Simulation summary

[PBEsol] tetragonal Sc4 Se3 Si1 (I4/mmm): magnetic moment = 0.00 μB per atom
[MACE-MPA-0 (machine-learned potential)] Cd3HgS2Te2 (Pm) (remark: without LO-TO splitting): highest zone-center phonon = 229 cm⁻¹
[r2SCAN+rVV10] monoclinic C14H12Cl4Sn (C2/c): field gradient Vzz (Sn) = -38.6 ×10²¹ V/m², field gradient's asymmetry (Sn) = 0.32
[r2SCAN+U] rhombohedral Bi2 Ge1 Ni1 O6 (R3): Neel temperature = 5.2 K, mean field temperature = 13 K, Curie Weiss temperature = -36 K, magnon bandwidth = 6.5 meV, fastest magnon speed = 3.9 km/s, slowest magnon speed = 0.81 km/s
[r2SCAN+rVV10] tetragonal In1 Sc3 Se6 (I4_1/amd): magnetic moment = 0.00 μB per atom
[r²SCAN] tetragonal Ga1 Ni1 Ru1 V1 (I-4m2): interband ε2 (3 eV) = 26, interband ε2 (5 eV) = 9.3
[BEEF-vdW] trigonal Fe1 Ir2 (P-3m1), parallel spins: volume = 13.9 Å³ per atom
[r2SCAN and r2SCAN+rVV10] tetragonal Br3 Nb1 O1 (P-42_1m) (remark: signs depend on the cell's orientation): Pockels coefficient (r63) = -0.72 pm/V, Pockels coefficient (r41) = -0.48 pm/V
[r2SCAN+rVV10] Ba2PdAuSb2 (P-6m2): states at the Fermi level = 0.22 per eV per atom
[r2SCAN+rVV10] monoclinic B1 H6 K1 N2 (P2_1): electron mass (at 14° from [101]) = 0.69 m_e, electron mass (at 13° from [10−1]) = 1.9 m_e, electron mass (along b) = 2.3 m_e
[HSE06+BSE] GeGa2O4 (Ama2), +1% biaxial strain in the (010) plane: binding energy of the lowest direct exciton = 0.672 eV, energy of the lowest bright exciton = 4.029 eV, refractive index at 589 nm with excitons = 2.093
[PBEsol] NiSi2 (Fm-3m), +2% biaxial strain in the (001) plane, other dimensions held: lowest optical phonon at the zone centre (negative if imaginary) = 284.2 cm⁻¹, resistivity from phonons at 300 K (in the basal plane) = 11.08 μΩ cm, resistivity from phonons at 300 K (along c) = 11.50 μΩ cm, electron-phonon coupling constant λ = 0.286, electrons' mean free path at 300 K = 12.46 nm; vs measured: unstrained NiSi2 (Fm-3m): resistivity = 50 μΩ cm, resistivity = 50 μΩ cm (approximate value, silicide formed at 750 C)